Computed values

* monoclinic Cu$_{2}$In$_{2}$SiS$_{6}$ (space group Cc): r2SCAN with spin–orbit coupling (remark: The undoped crystal's own electrons and holes change the coefficient by 10 μV/K or more up to 10¹⁸ per cm³ at 600 K and up to 10¹⁹ at 900 K, and the second set's often at heavier doping and lower temperature too. Those values, of which some even have their sign reversed, hang on the gap, and on giving electrons and holes the same relaxation time. r2SCAN usually makes a gap too narrow. HSE06 gives these bands a gap of 1.69 eV) undoped Seebeck coefficient with scattering by density of states (600 K) -626 μV/K, undoped Seebeck coefficient with scattering by density of states (900 K) -400 μV/K
* orthorhombic AgNb$_{3}$O$_{8}$ (space group Ibam): r2SCAN with spin–orbit coupling undoped Seebeck coefficient with scattering by density of states (900 K) -915 μV/K